Computed values

trigonal TaMo2Si2C5 in P3m1, No. 156 by MACE-MPA-0 (machine-learned potential) => volume of the unit cell (Z = 1) 120.4 Å³, volume per atom 12.04 Å³
orthorhombic GaTeCl in Pnnm, No. 58 by PBE+D3(BJ) => volume of the unit cell 342.8 Å³, number of formula units Z 4, volume per atom 28.57 Å³